Computed values

Sc3HfRh4 (R-3m) was studied in r²SCAN, where its density of states at the Fermi level equals 0.59 per eV per atom.

Within r²SCAN, VFe4 (I4/mmm) (remark: doubtful) is found to have an average volume per atom of 12.0 A^3/atom.